melt-quenched amorphous germanium-arsenic-selenium-sulfur (30 at.% Ge, 11 at.% As, 52 at.% Se and 7 at.% S) by r²SCAN+rVV10 (remark: a learned potential made the glass) => mass per unit volume 4.208 g/cc, modulus of elasticity 19.834 GPa, average coordination number 2.689, average bond length d_avg 2.384 Å, per-atom formation energy -0.171 eV per atom
rhombohedral NaSbTe2 (No. 166) by r²SCAN+rVV10 => crystal density 5.36 g/cc, formation energy with respect to competing phases -30 meV atom⁻¹, cohesive energy 2.77 eV per atom [lab value: NaSbTe2 (cubic, Fm-3m): density = 5.24 g/cm³ (calculated from lattice parameters; quenched, metastable)]
orthorhombic OPt2S (No. 69) by r²SCAN => crystal density 11.64 g/cc, mean nearest-neighbour distance 2.174 Å, lattice parameter a 6.498 Å, lattice parameter b 6.605 Å, cell length c 11.65 Å, mean nearest-neighbour (NN) distance of sulfur for a coordination number of 4 2.224 Å
monoclinic Co3NaNiO8 (No. 12) by r²SCAN+U => crystal density 4.22 g/cc, formation energy with respect to competing phases 51 meV atom⁻¹
rhombohedral Pt8Zn (No. 148) by r²SCAN => crystal density 19.88 g/cc, formation energy with respect to competing phases 31 meV atom⁻¹, cohesive energy 5.37 eV per atom, DOS at EF 1.31 per eV per atom
tetragonal Ag3Be2CuSe8Si2 (No. 81) by r²SCAN => crystal density 5.23 g/cc, formation energy with respect to competing phases 24 meV atom⁻¹, cohesive energy 3.58 eV per atom
MgGa2Te4 (R-3m) by r²SCAN+rVV10 => crystal density 5.24 g/cc, formation energy with respect to competing phases 24 meV atom⁻¹, cohesive energy 3.10 eV per atom
tetragonal Hf7O32ReZr8 (No. 121) by r²SCAN => crystal density 8.35 g/cc, formation energy with respect to competing phases 80 meV atom⁻¹, cohesive energy 7.48 eV per atom
rhombohedral N4NaYZr2 (No. 166) by GGA-PBEsol => crystal density 5.55 g/cc, formation energy with respect to competing phases 1 meV atom⁻¹
B4C (C2) by r²SCAN+rVV10 => crystal density 2.55 g/cc, formation energy with respect to competing phases 13 meV atom⁻¹, cohesive energy 6.68 eV per atom [lab value: B4C (R-3m): density = 2.5 g/cm³ (bulk ceramic); B4C (rhombohedral, R-3m): cohesive energy = 6.36 eV per atom (atomization energy from thermochemical data at 298 K)]
hexagonal Al6CoSn2 (No. 189) by r²SCAN => crystal density 4.64 g/cc, formation energy with respect to competing phases 138 meV atom⁻¹, cohesive energy 3.68 eV per atom, DOS at EF 0.27 per eV per atom
FeO3Pr perovskite by r²SCAN+U => crystal density 6.72 g/cc, formation energy with respect to competing phases -46 meV atom⁻¹ [lab value: density = 6.82 g/cm³ (single crystal, X-ray density, X-ray diffraction)]